DFT results

[DFT (r2SCAN)] scandium thallium indium sulfide Sc3Tl2InS6 (C2/m, No. 12): cell volume = 554.1 Å³, number of atoms in the cell = 24, volume per atom = 23.09 Å³